{"formula": "Be2Zn3S3Te2", "sg": "R3m", "xc": "MACE-MPA-0 (machine-learned potential)", "volume [Å³ per atom]": 21.2}
{"formula": "MgAu2Sn", "sg": "P4/mmm", "xc": "DFT (PBEsol)", "volume [Å³ per atom]": 19.0}
{"formula": "CaYCdAg", "sg": "F-43m", "xc": "TPSS", "volume [Å³ per atom]": 25.3}
{"formula": "Ca2NpHfN4", "sg": "P2/m", "xc": "r2SCAN meta-GGA", "volume [Å³ per atom]": 14.1}